{"formula": "rhombohedral CoBe3Al2", "sg": "R3m, #160", "xc": "r²SCAN", "net moment [μB/formula unit]": 0.00}
{"formula": "cubic TlMnCl3", "xc": "vdW-DF2", "remark": "in its own antiferromagnetic order", "net moment [μB/formula unit]": 0.00}
{"formula": "CaEuPd4Tl2", "sg": "P-6m2", "xc": "r²SCAN", "net moment [μB/formula unit]": 7.03}
{"formula": "trigonal Ba7Ta16VO48", "sg": "P-31m, #162", "xc": "r2SCANh", "remark": "the magnetic order is undecided", "net moment [μB/formula unit]": 3.00}